Calculated properties

Mg₁₅CdSe₈S₈ (Fmm2) was studied in r2SCANh, where its magnetic moment equals 0.00 μB per formula unit.